formula; space group; case; functional; remark; result
Ca1 Fe1 O8 P2 Sr1; P-1, No. 2; at 300 K; r2SCAN+U; -; "50% thermal conductivity accumulation frequency 53 cm-1; 90% thermal conductivity accumulation frequency 167 cm-1"
Mo2Ni3Pt4; C2/m; -; DFT (r2SCAN); -; "electric field gradient V_zz at Mo 3.34 ×10²¹ V/m²; absolute value of the nuclear quadrupole coupling constant of molybdenum 1.78 MHz; highest-frequency Mo NQR line 0.486 MHz"
Hf1 Sn2; Cmcm, No. 63; -; DFT (r2SCAN); -; first-shell Hf bond distance (max.) 3.368 Å
rutile tin(IV) oxide; P4_2/mnm, No. 136; sodium at the tin position, in the growth that favours it most; r2SCAN with HSE06 band edges; further charges may be stable; energy of defect formation with the Fermi level at the gap centre 6.57 eV